Calculated properties

The dilute limit of F doping in AlNb4C3 MAX phase was studied in DFT-PBEsol, where its heat of solution of F on C's site equals -2.45 eV, its heat of solution of F on C's site at saturation equals 2.14 eV and its change of volume by one atom of F on C's site equals 4.3 Å³.